Calculated properties

Within hybrid DFT (HSE06), tetragonal SrLaON (#123) is found to have a theoretical band gap of 1.16 eV.